DFT results

Q: What does r2SCAN give for cubic samarium(III) nitride in Fm$\bar{3}$m, no. 225?
A: The elastic tensor component C$_{11}$ is 319 GPa, the elastic tensor component C$_{12}$ is 77.0 GPa and the elastic tensor component C$_{44}$ is 109 GPa.

Task: estimate the r²SCAN+rVV10 result for Sr3La2YTe6 in C2/m.
Answer: elastic tensor component C$_{44}$ 54.7 GPa, elastic tensor component C$_{55}$ 22.6 GPa, elastic tensor component C$_{66}$ 18.1 GPa, elastic tensor component C$_{15}$ 17.0 GPa, elastic tensor component C$_{25}$ -9.4 GPa and elastic tensor component C$_{35}$ -7.9 GPa

Q: What does r2SCAN give for orthorhombic In$_2$PtLa in Cmcm, no. 63?
A: The elastic tensor component C$_{11}$ is 140 GPa, the elastic tensor component C$_{12}$ is 70.2 GPa, the elastic tensor component C$_{13}$ is 89.6 GPa, the elastic tensor component C$_{22}$ is 112 GPa, the elastic tensor component C$_{23}$ is 54.9 GPa and the elastic tensor component C$_{33}$ is 109 GPa.

Q: What does r2SCAN give for orthorhombic Ga$_5$AgSc$_6$ in Cmmm, no. 65?
A: The elastic tensor component C$_{44}$ is 70.6 GPa, the elastic tensor component C$_{55}$ is 72.5 GPa and the elastic tensor component C$_{66}$ is 13.2 GPa.

Task: estimate the r²SCAN+U result for monoclinic WYO$_4$ in C2, no. 5.
Answer: elastic tensor component C$_{11}$ 295 GPa, elastic tensor component C$_{12}$ 99.8 GPa, elastic tensor component C$_{13}$ 136 GPa, elastic tensor component C$_{22}$ 239 GPa, elastic tensor component C$_{23}$ 103 GPa and elastic tensor component C$_{33}$ 277 GPa

Task: estimate the r2SCAN result for orthorhombic titanium in Ibam, no. 72.
Answer: elastic tensor component C$_{11}$ 149 GPa, elastic tensor component C$_{12}$ 94.2 GPa, elastic tensor component C$_{13}$ 72.2 GPa, elastic tensor component C$_{22}$ 159 GPa, elastic tensor component C$_{23}$ 82.6 GPa and elastic tensor component C$_{33}$ 208 GPa

Q: What does r2SCAN give for magnesium metagermanate ilmenite?
A: The elastic tensor component C$_{15}$ is 15.9 GPa.

Q: What does r²SCAN+rVV10 give for CaLaSbTe in R3m?
A: The elastic tensor component C$_{11}$ is 84.4 GPa, the elastic tensor component C$_{12}$ is 24.9 GPa, the elastic tensor component C$_{13}$ is 31.9 GPa, the elastic tensor component C$_{33}$ is 69.4 GPa, the elastic tensor component C$_{44}$ is 35.3 GPa and the elastic tensor component C$_{14}$ is 11.4 GPa.

Q: What does r2SCAN give for orthorhombic Mn$_2$LaC$_2$ in Fddd, no. 70?
A: The elastic tensor component C$_{11}$ is 199 GPa, the elastic tensor component C$_{12}$ is 49.9 GPa, the elastic tensor component C$_{13}$ is 98.4 GPa, the elastic tensor component C$_{22}$ is 232 GPa, the elastic tensor component C$_{23}$ is 47.7 GPa and the elastic tensor component C$_{33}$ is 223 GPa.

Task: estimate the r²SCAN+rVV10 result for Y2BiSb in I41/amd.
Answer: elastic tensor component C$_{11}$ 153 GPa, elastic tensor component C$_{12}$ 18.0 GPa, elastic tensor component C$_{13}$ 18.0 GPa, elastic tensor component C$_{33}$ 153 GPa, elastic tensor component C$_{44}$ 26.6 GPa and elastic tensor component C$_{66}$ 26.4 GPa

Task: estimate the r2SCAN result for La4MgZn3 in Pmmm.
Answer: elastic tensor component C$_{44}$ 12.7 GPa, elastic tensor component C$_{55}$ 36.0 GPa and elastic tensor component C$_{66}$ 35.9 GPa

Q: What does r²SCAN+U give for tetragonal Ni$_2$ZnO$_4$ in I4$_1$/a, no. 88?
A: The elastic tensor component C$_{11}$ is 288 GPa, the elastic tensor component C$_{12}$ is 113 GPa, the elastic tensor component C$_{13}$ is 165 GPa, the elastic tensor component C$_{33}$ is 249 GPa, the elastic tensor component C$_{44}$ is 97.2 GPa and the elastic tensor component C$_{66}$ is 48.9 GPa.

Q: What does r2SCAN give for monoclinic Sc$_3$PdAg$_3$O$_8$ in C2/m, no. 12?
A: The elastic tensor component C$_{44}$ is 8.1 GPa, the elastic tensor component C$_{55}$ is 7.2 GPa, the elastic tensor component C$_{66}$ is 67.7 GPa, the elastic tensor component C$_{15}$ is -9.4 GPa, the elastic tensor component C$_{25}$ is -6.3 GPa and the elastic tensor component C$_{35}$ is -24.1 GPa.

Q: What does r²SCAN+rVV10 give for triclinic C$_{14}$H$_8$Mn$_2$N$_{12}$W in P$\bar{1}$, no. 2?
A: The elastic tensor component C$_{45}$ is 1.4 GPa, the elastic tensor component C$_{46}$ is -1.7 GPa and the elastic tensor component C$_{56}$ is -0.9 GPa.

Q: What does r2SCAN give for tetragonal NiFeYP$_2$ in I$\bar{4}$m2, no. 119?
A: The elastic tensor component C$_{11}$ is 284 GPa, the elastic tensor component C$_{12}$ is 65.9 GPa, the elastic tensor component C$_{13}$ is 90.2 GPa, the elastic tensor component C$_{33}$ is 221 GPa, the elastic tensor component C$_{44}$ is 113 GPa and the elastic tensor component C$_{66}$ is 93.2 GPa.

Task: estimate the r²SCAN+rVV10 result for C2H3AgN4 in #15.
Answer: elastic tensor component C$_{11}$ 41.2 GPa, elastic tensor component C$_{12}$ 36.7 GPa, elastic tensor component C$_{13}$ 33.5 GPa, elastic tensor component C$_{22}$ 120 GPa, elastic tensor component C$_{23}$ 34.4 GPa and elastic tensor component C$_{33}$ 35.9 GPa

Task: estimate the r2SCAN result for orthorhombic FeW$_3$B$_4$ in Pmm2, no. 25.
Answer: elastic tensor component C$_{44}$ 205 GPa, elastic tensor component C$_{55}$ 199 GPa and elastic tensor component C$_{66}$ 252 GPa

Task: estimate the r2SCAN result for YHfCu4 in P4/mmm.
Answer: elastic tensor component C$_{11}$ 140 GPa, elastic tensor component C$_{12}$ 101 GPa, elastic tensor component C$_{13}$ 91.3 GPa, elastic tensor component C$_{33}$ 179 GPa, elastic tensor component C$_{44}$ 45.0 GPa and elastic tensor component C$_{66}$ 90.3 GPa

Task: estimate the r2SCAN result for Zr6C5 in C2/m.
Answer: elastic tensor component C$_{46}$ 9.3 GPa

Q: What does r²SCAN+rVV10 give for rhombohedral trirhenium nonachloride in R$\bar{3}$m, no. 166?
A: The elastic tensor component C$_{11}$ is 38.7 GPa, the elastic tensor component C$_{12}$ is 17.5 GPa, the elastic tensor component C$_{13}$ is 11.1 GPa, the elastic tensor component C$_{33}$ is 12.3 GPa, the elastic tensor component C$_{44}$ is 11.3 GPa and the elastic tensor component C$_{14}$ is -4.7 GPa.

Task: estimate the r²SCAN+rVV10 result for C4H8Li2O8 in P-1.
Answer: elastic tensor component C$_{44}$ 13.8 GPa, elastic tensor component C$_{55}$ 25.5 GPa, elastic tensor component C$_{66}$ 15.7 GPa, elastic tensor component C$_{14}$ 3.9 GPa, elastic tensor component C$_{15}$ -18.4 GPa and elastic tensor component C$_{16}$ -5.9 GPa

Task: estimate the r2SCAN result for monoclinic IrNi$_6$Co$_2$ in C2/m, no. 12.
Answer: elastic tensor component C$_{11}$ 372 GPa, elastic tensor component C$_{12}$ 179 GPa, elastic tensor component C$_{13}$ 127 GPa, elastic tensor component C$_{22}$ 298 GPa, elastic tensor component C$_{23}$ 209 GPa and elastic tensor component C$_{33}$ 356 GPa

Q: What does r2SCAN give for monoclinic Y$_6$Se$_5$S in C2/m, no. 12?
A: The elastic tensor component C$_{44}$ is 63.0 GPa, the elastic tensor component C$_{55}$ is 63.1 GPa, the elastic tensor component C$_{66}$ is 42.1 GPa, the elastic tensor component C$_{15}$ is -24.7 GPa, the elastic tensor component C$_{25}$ is 24.1 GPa and the elastic tensor component C$_{35}$ is 0.6 GPa.

Task: estimate the r2SCAN result for orthorhombic InAg$_2$La$_2$ in Cmmm, no. 65.
Answer: elastic tensor component C$_{44}$ 21.7 GPa, elastic tensor component C$_{55}$ 32.0 GPa and elastic tensor component C$_{66}$ 31.8 GPa

Q: What does r2SCAN give for rhombohedral Hf$_8$CN$_4$ in R$\bar{3}$m, no. 166?
A: The elastic tensor component C$_{11}$ is 383 GPa, the elastic tensor component C$_{12}$ is 121 GPa, the elastic tensor component C$_{13}$ is 119 GPa, the elastic tensor component C$_{33}$ is 363 GPa, the elastic tensor component C$_{44}$ is 77.1 GPa and the elastic tensor component C$_{14}$ is 14.9 GPa.

Task: estimate the r²SCAN+rVV10 result for monoclinic Sn$_6$Se$_5$S in C2/m, no. 12.
Answer: elastic tensor component C$_{46}$ 22.7 GPa

Task: estimate the r2SCAN result for tetragonal Ga$_2$ZnCuLa in I$\bar{4}$m2, no. 119.
Answer: elastic tensor component C$_{11}$ 165 GPa, elastic tensor component C$_{12}$ 35.9 GPa, elastic tensor component C$_{13}$ 61.9 GPa, elastic tensor component C$_{33}$ 130 GPa, elastic tensor component C$_{44}$ 52.8 GPa and elastic tensor component C$_{66}$ 45.0 GPa

Task: estimate the r2SCAN result for cubic WTa$_{15}$ in Pm$\bar{3}$m, no. 221.
Answer: elastic tensor component C$_{11}$ 285 GPa, elastic tensor component C$_{12}$ 169 GPa and elastic tensor component C$_{44}$ 75.2 GPa

Task: estimate the r²SCAN+rVV10 result for orthorhombic ZrAuBa$_2$S$_5$ in Cmc2$_1$, no. 36.
Answer: elastic tensor component C$_{11}$ 113 GPa, elastic tensor component C$_{12}$ 32.4 GPa, elastic tensor component C$_{13}$ 40.2 GPa, elastic tensor component C$_{22}$ 50.8 GPa, elastic tensor component C$_{23}$ 40.8 GPa and elastic tensor component C$_{33}$ 83.9 GPa

Task: estimate the r²SCAN+rVV10 result for rhombohedral Sn$_3$SrCs$_4$Se$_9$ in R3, no. 146.
Answer: elastic tensor component C$_{15}$ -1.3 GPa

Task: estimate the r2SCAN result for triclinic SrSc$_2$Se$_4$O$_{12}$ in P$\bar{1}$, no. 2.
Answer: elastic tensor component C$_{44}$ 28.4 GPa, elastic tensor component C$_{55}$ 23.2 GPa, elastic tensor component C$_{66}$ 27.9 GPa, elastic tensor component C$_{14}$ -4.0 GPa, elastic tensor component C$_{15}$ -0.1 GPa and elastic tensor component C$_{16}$ -1.3 GPa

Task: estimate the r²SCAN+U result for monoclinic VTa$_2$Zn$_2$O$_8$ in C2/c, no. 15.
Answer: elastic tensor component C$_{44}$ 70.0 GPa, elastic tensor component C$_{55}$ 52.0 GPa, elastic tensor component C$_{66}$ 32.0 GPa, elastic tensor component C$_{15}$ -1.9 GPa, elastic tensor component C$_{25}$ 8.6 GPa and elastic tensor component C$_{35}$ -7.6 GPa